{"formula": "Y₂Rh₆P", "sg": "No. 225", "xc": "r2SCAN meta-GGA", "volume of the unit cell (Z = 4) [Å³]": 583.2}
{"formula": "W₄CoRhAl₆", "sg": "No. 164", "xc": "r2SCAN meta-GGA", "unit cell volume (Z = 1) [Å³]": 166.9, "volume per atom [Å³]": 13.91}
{"formula": "HfVSi", "sg": "P-62m", "xc": "r2SCAN meta-GGA", "volume of the unit cell (9 atoms) [Å³]": 144.1}
{"formula": "SiSeS", "sg": "No. 4", "xc": "r2SCAN+D4", "unit-cell volume [Å³]": 299.6, "number of atoms in the cell": 12, "volume per atom [Å³]": 24.97}
{"formula": "Zn₂Sn₂AsP₃", "sg": "No. 160", "xc": "r2SCAN meta-GGA", "volume of the conventional unit cell (hexagonal axes, 24 atoms) [Å³]": 559.0}
{"formula": "Fr₄SrCdTe₄", "sg": "No. 23", "xc": "r2SCAN+rVV10", "unit cell volume [Å³]": 990.0, "number of formula units Z": 2}
{"formula": "CaYSbTe", "sg": "No. 123", "xc": "r2SCAN+rVV10", "unit cell volume [Å³]": 122.2, "number of atoms in the cell": 4, "volume per atom [Å³]": 30.56}
{"formula": "MgTh2N2S2", "sg": "R-3m", "xc": "r2SCAN meta-GGA", "unit cell volume (hexagonal axes, Z = 3) [Å³]": 402.8, "volume per atom [Å³]": 19.18}
{"formula": "Mg2ZnAl2", "sg": "P2/m", "xc": "HSE06 hybrid DFT", "unit cell volume [Å³]": 93.48, "number of formula units Z": 1}
{"formula": "Sc₂SiO₅", "sg": "No. 36", "xc": "r2SCAN meta-GGA", "unit cell volume [Å³]": 366.6, "number of atoms in the cell": 32}
{"formula": "Hf₂Nb₂Zn", "sg": "No. 139", "xc": "HSE06 hybrid DFT", "volume of the conventional unit cell [Å³]": 189.8, "number of atoms in the cell": 10}
{"formula": "ZrGa₂Al", "sg": "No. 119", "xc": "SCAN", "volume of the conventional unit cell (Z = 2) [Å³]": 137.2, "volume per atom [Å³]": 17.15}